Simulation summary

Formula, Method, Result, experiment
B1 SrSe, r2SCAN meta-GGA, electronic band gap at the r2SCAN level without SOC 2.64 eV, "band gap = 3.81 eV (NaCl type, single crystal, 2 K, indirect, X conduction band to Gamma valence band)"
majindeite (Mo3Mg2O8), HSE06 + spin-orbit coupling, intrinsic electrical conductivity divided by the relaxation time at 900 K 0.00014 ×10¹⁸ per Ω m s, -